Simulation summary

| Crystal | Space group | Method | Remark | Result |
|---|---|---|---|---|
| Fe<sub>3</sub>Ge | #225 | DFT (PBEsol) | - | cell volume V 181.0 Å³; number of atoms in the cell 16 |
| Ti2Ru4PtAl3 | R3m | r2SCAN+rVV10 | - | cell volume V (hexagonal axes) 414.4 Å³; number of atoms in the cell 30; volume per atom 13.81 Å³ |
| B2 AlNi | Pm-3m | DFT (PBE) | - | cell volume 24.22 Å³; number of formula units Z 1; volume per atom 12.11 Å³ |
| Ca<sub>2</sub>Rh<sub>2</sub>Zn | #71 | HISS | doubtful: it relaxed to a cell whose proportions differ from the given one's by over 8% | unit cell volume (Z = 2) 201.5 Å³ |
| NiRh<sub>4</sub>Al<sub>5</sub> | #83 | DFT (PBEsol) | - | unit cell volume (10 atoms) 128.9 Å³ |
| Ni8Al | I4/mmm | DFT (PBEsol) | - | unit-cell volume (Z = 2) 190.6 Å³ |
| ordered CsAl<sub>0.5</sub>Ga<sub>0.5</sub>F<sub>4</sub> | #139 | DFT (PBEsol) | - | unit-cell volume (24 atoms) 373.8 Å³ |
| Sr16Nb7SbO24N8 | Amm2 | DFT (r2SCAN) | - | unit cell volume (112 atoms) 1656 Å³ |
| brannerite-type magnesium metavanadate | - | DFT (PBE) | it relaxed far from the starting structure | conventional cell volume 247.5 Å³; number of formula units Z 2 |
| Y<sub>2</sub>PdAl<sub>8</sub> | #123 | DFT (r2SCAN) | - | unit cell volume 204.3 Å³; number of formula units Z 1; volume per atom 18.57 Å³ |
| Ta2NbRu | Fm-3m | TPSS | - | volume of the conventional unit cell (Z = 4) 265.8 Å³; volume per atom 16.61 Å³ |
| ordered Si<sub>0.5</sub>Sn<sub>0.25</sub>Ge<sub>0.25</sub> | #12 | DFT (r2SCAN) | doubtful: a label or description may not fit the structure that was computed | unit cell volume 209.8 Å³; number of atoms in the cell 8 |
| YGaCu<sub>2</sub>O<sub>2</sub>Se<sub>2</sub> | #99 | MACE-MPA-0 (machine-learned potential) | - | conventional cell volume 141.2 Å³; number of atoms in the cell 8 |
| Cr3Rh2Sn2 | P63/mmc | DFT (PBE) | - | volume of the conventional unit cell 242.8 Å³; number of formula units Z 2 |
| ZnGaPS | #160 | hybrid DFT (HSE06) | - | conventional cell volume (hexagonal axes) 243.0 Å³; number of formula units Z 3 |
| CeOs<sub>2</sub> | #227 | DFT (PBE) | - | volume of the conventional unit cell 443.8 Å³; number of formula units Z 8 |
| Sc<sub>2</sub>HfZrTi<sub>4</sub>Sb<sub>4</sub> | #38 | rev-vdW-DF2 | - | cell volume V 489.3 Å³; number of formula units Z 2; volume per atom 20.39 Å³ |
| Ge2SeTe | Pmn21 | rev-vdW-DF2 | - | conventional cell volume 209.3 Å³; number of formula units Z 2; volume per atom 26.16 Å³ |
| La<sub>4</sub>ZrP<sub>5</sub> | #79 | r2SCAN+rVV10 | - | volume of the conventional unit cell 509.2 Å³; number of atoms in the cell 20 |
| InSbSe | #11 | r2SCAN+rVV10 | - | unit cell volume (Z = 2) 183.7 Å³ |
| LuHf2N2 | P-3m1 | DFT (r2SCAN) | - | unit cell volume (5 atoms) 72.70 Å³; volume per atom 14.54 Å³ |
| rock-salt barium sulphide | - | DFT (PBEsol) | - | cell volume (8 atoms) 257.5 Å³ |
| Hf3Si2 | P4/mbm | AM05 | - | cell volume 174.9 Å³; number of atoms in the cell 10; volume per atom 17.49 Å³ |
| Hf3CN2 | I4/mmm | PET-OMAD-S (machine-learned potential) | - | cell volume V 139.8 Å³; number of formula units Z 2 |